First-principles data

Compound & Space group & System & Theory & Electronic heat capacity coefficient [mJ/(mol K²)] \\
\hline
Rh4Co & C2/m & - & PBEsol+DMFT & 34.875 \\
Ru$_{3}$PtAl$_{4}$ & Pmmm, no. 47 & - & PBEsol+DMFT & 9.896 \\
VSn & P6/mmm, no. 191 & - & PBEsol+DMFT & 7.540 \\
Ru$_{3}$WO$_{8}$ & Immm, no. 71 & - & PBEsol+DMFT & 22.99 \\
RuVMo$_{2}$N$_{2}$ & Amm2, no. 38 & - & PBEsol+DMFT & 17.598 \\
Ba$_{4}$Pd$_{2}$CuAuP$_{4}$ & Imm2, no. 44 & - & PBEsol+DMFT & 6.37 \\
ReMoP$_{2}$ & P6$_{3}$/mmc, no. 194 & - & PBEsol+DMFT & 3.888 \\
Zr$_{3}$VTe$_{8}$ & R$\bar{3}$m, no. 166 & freestanding sheet, 2-layer-thick film & PBEsol+DMFT & 57.67 \\
RhCoNi2Ag2 & P1 & - & PBEsol+DMFT & 108.60 \\
NiPdZn$_{2}$As$_{2}$ & P$\bar{4}$m2, no. 115 & uniaxial strain ∥ [100]: -0.75% & PBEsol+DMFT & 5.436 \\
NiFe2Se4 & - & (001) film, about 10 Å thick, with S for the outermost Se & PBEsol+DMFT & 39.228 \\
Rh$_{2}$PtIn & I4/mmm, no. 139 & - & PBEsol+DMFT & 18.312 \\